Computed values

Within r2SCAN, CrAs2 in Pnn2 is found to have a magnetization M of 0.00 Bohr magnetons per atom.
Ca5Au4 in P21/c was studied in r2SCAN, where its avg. Bader charge (Ca) equals 1.37 e and its avg. Bader charge (Au) equals -1.72 e.
ordered CdGeAs0.5P1.5 in C2 (300 K) was studied in r2SCAN, where its lattice thermal conductivity equals 11 W/(m K), its isotopically pure κ_ph equals 11 W/(m K), its lattice thermal conductivity at a crystallite size of 100 nm equals 3.6 W/(m K), its phononic thermal diffusivity equals 6.5 mm²/s, its constant-volume volumetric heat capacity ρc_v equals 1.62 MJ/(m³ K) and its heat-capacity-weighted phonon–phonon linewidth in per cent of frequency equals 0.84.
Within r2SCAN+rVV10, K6EuBr8 in Fm-3m is found to have a volume of 37.1 Å^3/atom.